PBEsol + SOC gives Y3NiPt2Zn3 (space group P-62m) a plasma energy ħω_p of 3.5 eV, a v_F,rms of 0.34 ×10⁶ m/s, a logarithmic average phonon frequency ω_log of 12 meV, an α²F(ω)/ω-weighted RMS phonon energy of 14 meV, an electron-phonon coupling constant λ times mean square phonon energy of 110 meV² and an energy below which phonons contribute 50% of the EPC constant λ of 13 meV.

In experiments on Al2O3 (sapphire, R-3c), the refractive index is 1.76 (single crystal, at 1000 nm, in the basal plane). r²SCAN shifted to the HSE06 gap gives Al2O3 (alumina) (space group C2/c) a RI at 589 nm (34° from the c axis) of 1.68, a refractive index n_b at 589 nm of 1.69 and a principal refractive index at 589 nm (47° from a) of 1.70.